Computed values

PBE0@PBE gives zincblende ZnS (F-43m) (at 1.5 GPa) a computed Eg (direct) of 4.244 eV. In experiments on ZnS (zinc blende, F-43m) at ambient pressure, the band gap is 3.68 eV (direct, bulk). DFT (PBE) predicts that the yttrium gallium nitride YGaN2 (Pmc2_1) has a computed Eg (direct) of 1.373 eV. PBE0 predicts that Pb4S3Se (R-3m) ((0001) in-plane biaxial strain of -3%) has a computed Eg (direct) of 1.060 eV. PBE0@PBE gives CuAu-ordered AlGaN2 (P-4m2) a computed Eg (direct) of 4.826 eV. GW (G0W0 from PBE) predicts that beta-SiC (under uniaxial strain of -1% in the [110] direction) has a computed Eg (direct) of 5.517 eV. In the lab, unstrained SiC (cubic, F-43m) shows a smallest direct gap of 6.0 eV (300 K). DFT (PBEsol) gives rocksalt CaSe (Fm-3m) (at 2 GPa) a computed Eg (direct) of 2.778 eV. As measured, CaSe (NaCl type, Fm-3m) at ambient pressure has a smallest direct gap of 4.9 eV (single crystal, 2 K, direct gap at X point). PBEsol+D3(BJ) gives KF (Fm-3m) (-1% biaxial strain in the (001) plane) a computed Eg (direct) of 6.444 eV. Experimentally, unstrained KF (rocksalt, Fm-3m) has a band gap of 10.7 eV. HSE06@PBE gives the zinc aluminum sulfide Zn3Al2S6 (R3) a computed Eg (direct) of 3.719 eV. GW (G0W0 from PBE) gives Al2BAs3 (P3m1) (+2.4% shear strain between [1-100] and [0001]) a computed Eg (direct) of 1.028 eV. DFT (PBE) gives the (010) surface of HfZrO4 (P21/m) (5.4 Å film) a computed Eg (direct) of 2.889 eV. DFT-LDA gives AlIn2P2As (I-4m2) a computed Eg (direct) of 0.708 eV. HSE06 hybrid DFT predicts that the potassium lithium selenide KLiSe (P4/nmm) (with the lattice vectors of KLiTe) has a computed Eg (direct) of 2.753 eV.